formula  symmetry  functional  result
LaCu2Sn2 intermetallic  P4/nmm, tetragonal  r2SCAN  crystallographic density Dx 7.78 g/cm^3; energy relative to competing phases -22 meV atom⁻¹; crystal binding energy relative to isolated atoms 4.15 eV atom⁻¹; Fermi-level density of states 0.36 per eV per atom
zirconium rhenium silicide ZrReSi  P-62m, hexagonal  r2SCAN  crystallographic density Dx 10.56 g/cm^3; crystal binding energy relative to isolated atoms 6.80 eV atom⁻¹; Fermi-level density of states 0.25 per eV per atom
barium gallium silicide BaGaSi  P-6m2, hexagonal  r2SCAN  crystallographic density Dx 4.87 g/cm^3; energy relative to competing phases -38 meV atom⁻¹; crystal binding energy relative to isolated atoms 3.74 eV atom⁻¹; Fermi-level density of states 0.40 per eV per atom
Y4Cu3Al5 intermetallic  C2/m, monoclinic  r2SCAN  crystallographic density Dx 5.01 g/cm^3; energy relative to competing phases 53 meV atom⁻¹; crystal binding energy relative to isolated atoms 4.30 eV atom⁻¹; Fermi-level density of states 0.65 per eV per atom